Compound  Symmetry  Method  Remark  Result
trigonal ZnAlON  P3m1  r2SCAN  -  conventional cell volume 43.84 Å³; number of formula units Z 1
tetragonal CsRbCu$_4$F$_{12}$  I-4m2  r2SCAN+rVV10  -  conventional cell volume (36 atoms) 517.0 Å³
Ru  R-3m  r2SCAN  -  conventional cell volume (hexagonal axes, 9 atoms) 121.8 Å³
monoclinic ZrS$_2$O$_8$  C2/m  LDA  doubtful: it relaxed to a cell whose proportions differ from the given one's by over 8%  conventional cell volume 241.5 Å³; number of atoms in the cell 22